First-principles data

Nb2Se (C2/m) | r2SCAN | phonon energy at which the cumulative resistivity at 77 K reaches 50% of its total: 16 meV
Zr8C5N3 (R-3m, #166) | r2SCAN | phonon energy at which the cumulative resistivity at 77 K reaches 50% of its total: 23 meV
Ni3Sn-type LaAl3 | r2SCAN | phonon energy at which the cumulative resistivity at 77 K reaches 50% of its total: 14 meV
Hf3N (P6322) | r2SCAN | phonon energy at which the cumulative resistivity at 77 K reaches 50% of its total: 11 meV
Pt2CuIn (P4/mmm, #123) | PBEsol + SOC | phonon energy at which the cumulative resistivity at 77 K reaches 50% of its total: 11 meV
Y3Mg7Ru (P63/mmc) | r2SCAN | phonon energy at which the cumulative resistivity at 77 K reaches 50% of its total: 13 meV
Hf3Cu4Ge2 (P-62m, #189) | r2SCAN | phonon energy at which the cumulative resistivity at 77 K reaches 50% of its total: 13 meV
YSn2 (Cmcm, #63) | r2SCAN | phonon energy at which the cumulative resistivity at 77 K reaches 50% of its total: 11 meV
HfVSi (P4/nmm, #129) | PBEsol + SOC | phonon energy at which the cumulative resistivity at 77 K reaches 50% of its total: 16 meV
LaPdIn2 (Cmcm, #63) | r2SCAN | phonon energy at which the cumulative resistivity at 77 K reaches 50% of its total: 8.5 meV
Y5Ge3 (P63/mcm, #193) | r2SCAN | phonon energy at which the cumulative resistivity at 77 K reaches 50% of its total: 12 meV
half-Heusler HfRuSb | r2SCAN | phonon energy at which the cumulative resistivity at 77 K reaches 50% of its total: 10 meV
ScNi2In (Fm-3m) | r2SCAN | phonon energy at which the cumulative resistivity at 77 K reaches 50% of its total: 12 meV
Bi2InTe4 (R-3m) | PBEsol + SOC | phonon energy at which the cumulative resistivity at 77 K reaches 50% of its total: 8.2 meV
ZrTaN (P4/nmm) | r2SCAN | phonon energy at which the cumulative resistivity at 77 K reaches 50% of its total: 17 meV
LaSn (Cmcm, #63) | PBEsol + SOC | phonon energy at which the cumulative resistivity at 77 K reaches 50% of its total: 10 meV